First-principles data

formula  space group  system  theory  remark  result
UAuCu4  F-43m  Zn substituting for Cu, 25% Zn  HSE06 hybrid DFT  not the ground state  mean density of states in a window of roughly ±0.4 eV centred on E_F 0.201 states/eV per atom; spin polarisation of the electronic states near the Fermi level 82.63 %; net spin magnetisation per cell 2 Bohr magnetons; highest spin magnetic moment among all atomic sites 1.946 Bohr magnetons
BaSrZrTaO6  P4/nmm  +2.25% shear strain between [001] and [110]  r2SCAN+SOC  -  mean density of states in a window of roughly ±0.4 eV centred on E_F 0.198 states/eV per atom
Ca₂Pt₃Si₄Zn  P4̄m2  -  OFR2  -  mean density of states in a window of roughly ±0.4 eV centred on E_F 0.382 states/eV per atom
Ti6O  P-31c  +1.2% biaxial strain in the (10-10) plane  DFT (PBEsol)  -  mean density of states in a window of roughly ±0.4 eV centred on E_F 0.859 states/eV per atom; strain energy per atom 1.997 meV per atom; average in-plane stress (σ_xx + σ_yy)/2 (tensile > 0) 2.209 GPa
Ga₂LaNiRu  P4/nmm  -  HSE06 hybrid DFT  -  mean density of states in a window of roughly ±0.4 eV centred on E_F 0.476 states/eV per atom
Cr₄LaSe₈  R3̄m  without spin polarization  LAK  -  mean density of states in a window of roughly ±0.4 eV centred on E_F 1.328 states/eV per atom
MoRu₂Si₂Ta  Pmm2  (1,1) superlattice  DFT (PBEsol)  -  mean density of states in a window of roughly ±0.4 eV centred on E_F 0.503 states/eV per atom
Ge₂Ir₂La  P4/nmm  neutral Ge vacancy defect (5-fold site), 30-atom host supercell  r2SCAN+SOC  -  mean density of states in a window of roughly ±0.4 eV centred on E_F 0.513 states/eV per atom
CuPS  Pnma  -  r2SCAN meta-GGA  -  mean density of states in a window of roughly ±0.4 eV centred on E_F 0.077 states/eV per atom
Mo₈Nb₂Ta  C2/m  biaxially strained by +2% in the (001) plane  r2SCAN+SOC  -  mean density of states in a window of roughly ±0.4 eV centred on E_F 0.505 states/eV per atom
CsIn₂KPb₂  P4mm  -  DFT (PBEsol)  doubtful  mean density of states in a window of roughly ±0.4 eV centred on E_F 0.207 states/eV per atom
BaCa₂Mg₂Sn₂  R3̄m  substitutional Pb impurity at the Mg site, 1 in every 8 substituted  optB88-vdW  -  mean density of states in a window of roughly ±0.4 eV centred on E_F 0.301 states/eV per atom
CaCu₂Ni₃  P6/mmm  -  r2SCAN+rVV10  -  mean density of states in a window of roughly ±0.4 eV centred on E_F 0.889 states/eV per atom
Al₂C₄Ta₃Zr₃  P3m1  -  WC  -  mean density of states in a window of roughly ±0.4 eV centred on E_F 0.320 states/eV per atom
GeSi₉Sn₄  Cm  neutral Sn vacancy defect (site 4 of 4), 42-atom host supercell  DFT-LDA  doubtful: a label or description may not fit the structure that was computed  mean density of states in a window of roughly ±0.4 eV centred on E_F 0.193 states/eV per atom
AuGa₆Ru₅  Immm  neutral Au-on-Ru antisite defect (site 2 of 3), 24-atom host supercell  HISS  -  mean density of states in a window of roughly ±0.4 eV centred on E_F 0.160 states/eV per atom